Calculated properties

Calculations on antiperovskite Sr3NBi with DFT (LDA) yield a unit cell volume (Z = 1) of 134.1 Å³.